We ran r²SCAN on Ta10Ga6N (space group P-31m) and found that its Ta phonon band center is 137 cm-1, its Ga phonon band center is 210 cm-1 and its N phonon band center is 471 cm-1.
We ran r²SCAN on the orthorhombic Ba2O4Si (001) surface (space group Pnma) and found that its surface energy γ is 0.65 J/m2.
Experiment gives Ca12Al14O33 (cubic, I-43d) a refractive index of 1.608 (at 589 nm, may contain some hydroxyl). When Ca12Al14O33 (space group I-4) is calculated with HSE, the high-frequency relative permittivity is 2.58, the refractive index is 1.61, the birefringence Δn is 0.005, the normal-incidence reflectance below the band gap is 0.054 and the clamped-ion polarisability is 70.6 Å³ per formula unit.
When ordered Sn0.25Ge0.25Si0.5 (space group I-42d) is calculated with r2SCAN+SOC (remark: The undoped crystal's own electrons and holes change the coefficient by 10 μV/K or more up to 10¹⁹ per cm³ at 900 K, and the second set's often at heavier doping and lower temperature too. Those values hang on the gap, and on giving electrons and holes the same relaxation time. r2SCAN usually makes a gap too narrow. HSE06 gives these bands a gap of 0.97 eV), the undoped a-axis Seebeck coefficient at 600 K is -126 μV/K, the undoped a-axis Seebeck coefficient at 900 K is -91 μV/K, the intrinsic S_cc(600 K) is 135 μV/K and the intrinsic S_cc(900 K) is 48 μV/K.
When hole carriers in Cl8Hg2PdTl2 (space group C2/m) is calculated with r2SCAN+SOC (remark: The holes are so heavy that they may hop rather than move in bands, which the calculation assumes), the peak thermoelectric power factor per relaxation time at room temperature is 5.5 ×10¹⁰ W/(m K² s), the peak thermoelectric power factor per relaxation time at 600 K is 6.7 ×10¹⁰ W/(m K² s) and the peak thermoelectric power factor per relaxation time at 900 K is 8.0 ×10¹⁰ W/(m K² s).
We ran r²SCAN on CuGdSn (space group P6_3mc) and found that its Drude plasma frequency is 1.67 eV, its rms band velocity at the Fermi level is 4.78 ×10⁵ m/s, its figure of merit ρ_0λ is 97.4 ×10⁻¹⁶ Ω m², its minimum plasma frequency is 1.22 eV, its largest principal value of ω_p is 1.85 eV and its ρ × λ (best axis) is 83.9 ×10⁻¹⁶ Ω m².
When F at the O position adjacent to an O-site vacancy in sinoite (N2OSi2) is calculated with PBE0 (remark: at or just beyond a band edge in HSE06), the ε(2-/3-) − E_v is 7.11 eV and the E_c − ε(2-/3-) is 0.25 eV.
Experiment gives As2CuO8Zn2 (P-1) a density of 5.1 g/cm³ (stranskiite, single crystal, from X-ray cell). We ran r²SCAN on stranskiite (As2CuO8Zn2) and found that its hull distance is 0.0 meV per atom, its cohesive energy is 4.11 eV per atom and its crystal density is 5.03 g/cc.
When IrO4Ru (space group Cmmm) is calculated with r²SCAN, the computed energy band gap is 0.00 eV.
When Ba4CaCu3O9 (space group Pm-3n) is calculated with r²SCAN, the √⟨u²⟩ per Cartesian component for Ba at 0 K is 0.036 Å, the √⟨u²⟩ per Cartesian component for Ca at 0 K is 0.042 Å, the √⟨u²⟩ per Cartesian component for Cu at 0 K is 0.039 Å and the √⟨u²⟩ per Cartesian component for O at 0 K is 0.066 Å.
When Au6Pd5Pt (space group Immm) is calculated with r²SCAN, the real relative permittivity (n² − k²) at 633 nm is -8.1 and the Im(ε) at 633 nm is 16.
We ran Boltzmann equation in r2SCAN on AlO6Sc3 (space group R-3) and found that its lattice thermal conductivity anisotropy ratio κ_max/κ_min at room temperature (BTE, r2SCAN) is 1.13, its lattice thermal conductivity along the least conductive direction at room temperature (BTE, r2SCAN) is 16.11 W m-1 K-1, its mean relative phonon linewidth at room temperature (r2SCAN) is 1.1 % and its BTE-calculated mean phonon thermal conductivity κ_ph at room temperature using the r²SCAN functional is 17.51 W m-1 K-1.
We ran r²SCAN on CoNi4 (space group R-3m) and found that its zero-point volume expansion is 0.56 % of volume, its equilibrium volume at room temperature is 10.68 Å³ per atom, its density at room temperature is 9.13 g/cc, its B_static is 219 GPa, its bulk modulus B at 0 K is 214 GPa and its bulk modulus B at room temperature is 208 GPa.
We ran HSE on Cu at an interstitial site in zinc-blende CdTe and found that its ε(+/0) − E_v is 1.56 eV and its E_c − ε(+/0) is 0.01 eV.
When Cr at the Ga position in perovskite GaO3Y is calculated with r2SCAN with HSE06 band edges (remark: Its formation energy is below zero at every Fermi level, so either the crystal takes up this defect in bulk, or a competing phase that would limit it isn't listed), the free-to-bound emission linewidth at room temperature (electron capture in charge state +1) is 0.64 eV.
We ran r2SCAN+rVV10 on IrTe3Y4 (space group Cmmm) and found that its hull distance is 56 meV per atom, its cohesive energy is 5.46 eV per atom, its crystal density is 6.84 g/cc and its SOC-corrected formation energy is -1.398 eV per atom.